Computed values

| Crystal | Symmetry | Functional | Result |
|---|---|---|---|
| cubic AgNiMg2 | Fm-3m, #225 | r2SCAN+rVV10 | unit cell volume 250.8 Å³; number of atoms in the cell 16 |
| Y3RhAg | C2/m | r²SCAN | unit cell volume 492.6 Å³; number of formula units Z 4; volume per atom 24.63 Å³ |
| YScTe3 | R3m | optB86b-vdW | unit cell volume (hexagonal axes, 15 atoms) 473.0 Å³ |
| rhombohedral CsSbF6 | R-3, #148 | PBE0 | unit cell volume (hexagonal axes, Z = 3) 704.4 Å³; volume per atom 29.35 Å³ |